DFT results

Calculations on Ag1 Al5 Po8 (C2) with r²SCAN+rVV10 yield a conventional cell volume (28 atoms) of 949.2 Å³ and a volume per atom of 33.90 Å³.